First-principles data

Compound & Case & Method & E$_{b}$ (lowest direct exciton) [eV] & n at 589 nm including e–h interaction & measured \\
\hline
t-HfO$_{2}$ & uniaxial strain ε = +3% along [001] & HSE06+BSE & 0.411 & 2.239 & unstrained HfO2 (phase not stated): refractive index 2.08 (at 600 nm, 298 K) \\